At the GGA-PBEsol level, monoclinic Pb$_4$S$_3$Se$_3$Sn$_2$ (space group #8) shows a unit-cell volume (24 atoms) of 634.0 Å³.

According to GGA-PBEsol, isoferroplatinum (FePt$_3$) (remark: not the ground state) has a unit-cell volume of 57.29 Å³ and a number of atoms in the cell of 4.

At the r²SCAN level, trigonal Mn$_2$V (space group #164) shows a unit-cell volume (3 atoms) of 41.73 Å³.

At the r²SCAN level, orthorhombic CuFMnO$_3$ (space group #74) shows a unit-cell volume of 227.8 Å³ and a number of atoms in the cell of 24.

According to r²SCAN+D3(BJ), monoclinic AgAs$_6$C$_8$Cu (space group #8) has a unit-cell volume of 492.4 Å³ and a number of formula units Z of 2.

According to rev-vdW-DF2, trigonal Pt$_3$SSe$_7$V (space group #156) has a unit-cell volume (Z = 1) of 245.6 Å³.

At the GGA-PBEsol level, monoclinic MoSi$_2$Ti$_2$ (space group #12) shows a unit-cell volume of 144.7 Å³ and a number of formula units Z of 2.

According to GGA-PBEsol, monoclinic Ge$_5$S$_3$SnTe$_3$ (space group #8) has a unit-cell volume (24 atoms) of 576.4 Å³.

According to r²SCAN, orthorhombic MgO$_3$Pt (space group #63) has a unit-cell volume of 202.8 Å³ and a number of atoms in the cell of 20.

According to PET-OMat-S (machine-learned potential), AlInO3 (space group R3c) has a unit-cell volume (hexagonal axes, 30 atoms) of 316.3 Å³ and a volume per atom of 10.54 Å³.

According to r²SCAN+rVV10, Pb9C36ClF17 (space group P1) has a unit-cell volume (63 atoms) of 799.5 Å³.

According to r²SCAN, pyrochlore terbium ruthenate has a unit-cell volume (Z = 8) of 1053 Å³.

According to r²SCAN, hexagonal Ni$_6$TaTi (space group #187) has a unit-cell volume of 93.68 Å³ and a number of atoms in the cell of 8.

According to r²SCAN, rhombohedral RbTe$_2$Y (space group #166) has a unit-cell volume (hexagonal axes) of 451.7 Å³ and a number of formula units Z of 3.

According to r²SCAN+U, orthorhombic CuF$_6$Zn$_2$ (space group #58) has a unit-cell volume (18 atoms) of 216.9 Å³.

According to PET-OMat-S (machine-learned potential), tetragonal CuPtTi$_2$ (space group #123) has a unit-cell volume (Z = 1) of 60.74 Å³.

At the PET-OMAD-S (machine-learned potential) level, monoclinic AlN$_2$Sc (space group #10) shows a unit-cell volume of 156.4 Å³, a number of formula units Z of 4 and a volume per atom of 9.773 Å³.

According to r²SCAN, tetragonal CGe$_2$Sn$_3$ (space group #119) has a unit-cell volume of 288.7 Å³ and a number of atoms in the cell of 12.

According to vdW-DF-cx, monoclinic silicon disulfide (space group #14) has a unit-cell volume (12 atoms) of 271.2 Å³.

According to TM, Na2Se (space group Pn-3m) has a unit-cell volume of 240.9 Å³, a number of formula units Z of 2 and a volume per atom of 40.15 Å³.

At the GGA-PBEsol level, Hf2TiTe3H6 (space group Cm) shows a unit-cell volume (24 atoms) of 307.4 Å³ and a volume per atom of 12.81 Å³.

At the r²SCAN level, K3NaC24 (space group Pmm2) shows a unit-cell volume of 330.4 Å³ and a number of formula units Z of 1.

At the SevenNet-l3i5 (machine-learned potential) level, orthorhombic Ge$_3$Pt$_4$Si (space group #25) (remark: doubtful: it relaxed to a cell whose proportions differ from the given one's by over 8%) shows a unit-cell volume of 166.9 Å³, a number of formula units Z of 1 and a volume per atom of 20.86 Å³.

At the r²SCAN level, CdY (space group Pm-3m) shows a unit-cell volume (2 atoms) of 51.94 Å³.

At the GGA-PBEsol level, HfZrW2Cr2 (space group Imm2) shows a unit-cell volume of 195.0 Å³ and a number of formula units Z of 2.

At the r²SCAN+rVV10 level, orthorhombic AtCl$_8$Cs$_5$S$_4$U$_2$ (space group #71) shows a unit-cell volume of 1359 Å³ and a number of formula units Z of 2.

According to GGA-PBEsol, rock-salt indium arsenide has a unit-cell volume of 180.6 Å³ and a number of formula units Z of 4.

At the optB88-vdW level, GaH3 (space group Immm) shows a unit-cell volume (8 atoms) of 76.85 Å³.

According to GGA-PBE, Co3SiP2 (space group Cmc21) has a unit-cell volume of 289.0 Å³ and a number of atoms in the cell of 24.

At the r²SCAN level, orthorhombic CeInMg$_7$Ni (space group #71) shows a unit-cell volume of 914.8 Å³ and a number of formula units Z of 4.

According to GGA-PBEsol, ZnCdSc4O8 (space group F-43m) has a unit-cell volume of 688.9 Å³, a number of atoms in the cell of 56 and a volume per atom of 12.30 Å³.

At the MACE-MPA-0 (machine-learned potential) level, tetragonal Al$_4$CuRh$_3$ (space group #123) shows a unit-cell volume (Z = 1) of 107.3 Å³.